Simulation summary

* monoclinic potassium yttrium bismuth selenide K₃YBi₂Se₆ (space group C2/m, no. 12): r2SCAN+rVV10 mean electron mass 0.51 electron masses
* rhombohedral Mn₃PS₈ (space group R-3m, no. 166): r2SCAN+rVV10 mean electron mass 0.92 electron masses
* cubic barium silver tantalum oxide Ba₄AgTa₃O₁₂ (space group Im-3m, no. 229): DFT (r2SCAN) mean electron mass 2.30 electron masses
* cubic Xe (xenon) (space group Fm-3m, no. 225): DFT (LDA) mean electron mass 0.33 electron masses